[r2SCAN] CaMg2Zn in Cmcm: Mg quadrupolar coupling magnitude = 3.65 MHz, max. NQR freq. (Mg) = 1.08 MHz, electric field gradient (EFG) Vzz at zinc nuclei = -1.33 ×10²¹ V/m², asymmetry parameter η of the Zn EFG tensor = 0.11, Zn quadrupolar coupling magnitude = 3.91 MHz, max. NQR freq. (Zn) = 1.17 MHz
[r2SCAN] Li2RaGeS4 in I-42m: S quadrupolar coupling magnitude = 23.6 MHz, max. NQR freq. (S) = 11.9 MHz
[r2SCAN] orthorhombic intermetallic BaZn3Al2 in No. 63: Al quadrupolar coupling magnitude = 1.85 MHz, max. NQR freq. (Al) = 0.497 MHz
[r2SCAN] monoclinic rubidium potassium rhenium oxide RbKRe2O8 in No. 12: K quadrupolar coupling magnitude = 4.44 MHz, max. NQR freq. (K) = 2.22 MHz, electric field gradient (EFG) Vzz at rhenium nuclei = -5.60 ×10²¹ V/m², asymmetry parameter η of the Re EFG tensor = 0.27, Re quadrupolar coupling magnitude = 262 MHz, max. NQR freq. (Re) = 77.6 MHz